Computed values

Calculations on Ba2ZnSbN (P2_1/m) with HSE06 hybrid DFT yield an ε_inf of 7.98, a refractive index n of 2.82, a Δn of 0.571, a normal-incidence reflectance below the band gap of 0.228 and an electronic polarisability of 23.6 Å³ per formula unit. Calculations on CaZnP (calcium zinc phosphide) (C2/m) with GGA-PBEsol (remark: doubtful) yield a static dielectric constant κ of 18.8. Calculations on Si2N2O(100) contacted by TiAl(101) with r2SCAN+rVV10 with HSE06 band edges (remark: this method failed a lab check: a barrier's change between two metals on one substrate) yield a ΦBn of 3.55 eV and a ΦBp of 3.10 eV. With r2SCAN meta-GGA, we obtain for Al2SiSe (I-42d) (for T = 600 K) a frequency ω at which the normalized cumulative κL reaches 50% of 63 1/cm and a frequency ω at which the normalized cumulative κL reaches 90% of 131 1/cm. With r2SCAN meta-GGA, we obtain for ScHfIn2 intermetallic (P4/mmm) a mean atoms-in-molecules (AIM) basin volume for Sc of 13.9 Å^3, a mean atoms-in-molecules (AIM) basin volume for Hf of 18.8 Å^3 and a mean atoms-in-molecules (AIM) basin volume for In of 27.1 Å^3. Calculations on Sc3HfGa4 intermetallic (Pmma) with r2SCAN meta-GGA yield a magnitude of the spin contribution to the hafnium magnetic moment in the presence of SOC of 0.20 μB. Calculations on K2TlCu2Cl6 (P-1) with r2SCAN+rVV10 yield a total spin magnetic moment with spin-orbit coupling of 0.99 μB per formula unit. Calculations on Mg2NbPd8 intermetallic (C2/m) with r2SCAN meta-GGA yield a volume-normalized absorption cross section of a small nanosphere in water (400–700 nm) of 11 μm²/μm³ and a volume-normalized absorption cross section of a small nanosphere in water (700–1350 nm) of 3.8 μm²/μm³. With HSE06 hybrid DFT, we obtain for PaCBr (C2/m) a calculated min. direct gap of 0.71 eV. Calculations on VP2H8Br6 (I4/m) with r2SCAN+rVV10 yield an electron effective mass of 3.40 m_0. With r2SCAN meta-GGA, we obtain for SrMg3SnN4 (strontium magnesium tin nitride) (I4_1/a) a convex hull distance ΔE_hull of 0.0 meV atom⁻¹, a cohesive energy of 4.04 eV per atom, a density of 4.39 g/cm3 and a formation energy E_f calculated with spin–orbit coupling (SOC) of -0.776 eV per atom. With r2SCAN+SOC, we obtain for hole transport in Ca3BiAs (calcium bismuth arsenide) (Pmmn) (remark: The undoped crystal's own electrons and holes change the coefficient by 10 μV/K or more up to 10¹⁹ per cm³ at 900 K, and the second set's often at heavier doping and lower temperature too. Those values, of which some even have their sign reversed, hang on the gap, and on giving electrons and holes the same relaxation time. r2SCAN usually makes a gap too narrow. HSE06 gives these bands a gap of 0.90 eV) a Seebeck coefficient (1e+19 cm⁻³ doping, 900 K) of 391 uV/K, a Seebeck coefficient (1e+20 cm⁻³ doping, 900 K) of 251 uV/K and a Seebeck coefficient (1e+21 cm⁻³ doping, 900 K) of 109 uV/K. Calculations on Sc2ZrAu4Zn2 intermetallic (Amm2) with r2SCAN meta-GGA yield a colour parameter L* of 80, a CIE a* of 0.00, a colour coordinate b* of 7 and a chroma C* of 7. Calculations on the (001) surface of Na2H4Te2O7 (P-1) (ending in NaO over O) with r2SCAN meta-GGA yield a half the trace of the surface stress tensor (tensile positive) of -0.4 N/m. With PET-MAD-S 1.6 (machine-learned potential), we obtain for BaAu2GeTe4 (I222) (remark: doubtful: it relaxed to a cell whose proportions differ from the given one's by over 8%) a minimum optical phonon frequency ω_min at the Γ point (imaginary modes negative) of 11.57 1/cm. Experimentally, undoped AgInTe2 (I-42d) has a band gap of 0.93 eV. Calculations on a Lu dopant on an In site (Lu_In) in chalcopyrite AgInTe2 (1-in-8 replacement) with HSE06 hybrid DFT yield a calculated widest gap in the density of states around EF of 1.173 eV and a calculated energy gap between occupied and unoccupied states of 1.173 eV. Calculations on KTlSr2Br6 (potassium thallium strontium bromide) (R3) with r2SCAN+rVV10 shifted to the HSE06 gap yield a real part of the refractive index at 589 nm with the electric field perpendicular to c of 1.80 and a real part of the refractive index for E ∥ c at 589 nm of 1.78. With r2SCAN meta-GGA, we obtain for Ca3Ru2O7 (Cmc21) a logarithmic volume derivative of the magnetic moment of 0.06 and a bulk modulus of 166 GPa. With r2SCAN meta-GGA, we obtain for TiNbGe (titanium niobium germanide) (P4/nmm) a Vzz(Ti) of -0.97 ×10²¹ V/m², a quadrupole asymmetry parameter for titanium of 0.20, an abs(CQ) for Ti of 5.77 MHz, a highest ν_NQR(Ti) of 1.23 MHz, a Vzz(Nb) of -7.66 ×10²¹ V/m² and a quadrupole asymmetry parameter for niobium of 0.01. Calculations on Tl7Pb5 intermetallic (Pmm2) with r2SCAN meta-GGA yield a shear modulus of elasticity of 6 GPa and a Young's modulus of elasticity of 18 GPa. With r2SCAN meta-GGA, we obtain for MgFe2O4 (Imma) a calculated VBM–CBM gap of 0.75 eV. With r2SCAN+rVV10 with HSE06 band edges, we obtain for the Al vacancy (V_Al) in AgZn2AlTe4 (silver zinc aluminum telluride) (I-42m) (at the allowed chemical potentials that minimize its formation energy) (remark: further charges may be stable) a defect formation energy of the +3 charge state for EF at the valence band edge of 1.90 eV, a defect formation energy of the +2 charge state for EF at the valence band edge of 1.96 eV, a defect formation energy of the +1 charge state for EF at the valence band edge of 2.07 eV, a defect formation energy of the 0 charge state for EF at the valence band edge of 1.71 eV, a defect formation energy of the -1 charge state for EF at the valence band edge of 2.19 eV and a defect formation energy of the -2 charge state for EF at the valence band edge of 3.19 eV. With r2SCAN with HSE06 band edges, we obtain for Hf vacancy in Hf2N2S (P-3m1) a ZPL (e⁻ capture at q = -3) of 0.94 eV, a lattice relaxation energy for electron capture by the -3 charge state of 0.61 eV, a mean phonon energy of the q → q − 1 electron-capture transition with q = -3 of 43 meV, a Huang–Rhys factor (lower bound) for electron capture in the -3 charge state of 14.1 and a classical barrier for nonradiative electron capture in the -3 charge state of 0.05 eV. With r2SCAN+U, we obtain for AgCoPdO4 (silver cobalt palladium oxide) (Imma) an electron effective mass of 0.81 m_0.